r2SCAN meta-GGA run on HfNbB4 [No. 71] finished: modulus of the niobium nuclear quadrupole coupling e²Qq/h = 32.9 MHz, Nb NQR frequency ν_NQR (highest line) = 5.48 MHz, zz component of the B electric-field-gradient tensor in its principal axis system = 0.19 ×10²¹ V/m², boron electric field gradient (EFG) asymmetry parameter = 0.94, modulus of the boron nuclear quadrupole coupling e²Qq/h = 0.184 MHz, B NQR frequency ν_NQR (highest line) = 0.105 MHz